Calculated properties

rMS-RPBEl run on CaMgYTaO₆ (space group F4̄3m, No. 216) finished: volume of the unit cell (Z = 4) = 493.2 Å³, volume per atom = 12.33 Å³